{"compound": "HgSrO2", "space_group": "R-3m, No. 166", "method": "r²SCAN+D3(BJ)", "conventional cell volume (hexagonal axes) [Å³]": 239.2, "number of formula units Z": 3, "volume per atom [Å³]": 19.93}
{"compound": "barium carbodiimide (BaCN2)", "space_group": "R-3m, No. 166", "method": "LDA", "unit cell volume (hexagonal axes) [Å³]": 232.8, "number of atoms in the cell": 12}
{"compound": "Ge5Si2C", "space_group": "P3m1, No. 156", "method": "PET-OMAD-S (machine-learned potential)", "unit-cell volume [Å³]": 151.8, "number of formula units Z": 1, "volume per atom [Å³]": 18.98}
{"compound": "Sr2Ta2O7", "space_group": "Cmcm", "method": "HSE06", "volume of the unit cell [Å³]": 616.4, "number of atoms in the cell": 44}